Computed values

- rock-salt YTe [Fm-3m], start: PBEsol: G0W0 from PBEsol lifetime of electrons at 2 eV by G0W0 from PBEsol 2.8 fs, inelastic mean free path of electrons at 2 eV by G0W0 from PBEsol 1.4 nm, inelastic mean free path of electrons at 5 eV by G0W0 from PBEsol 0.7 nm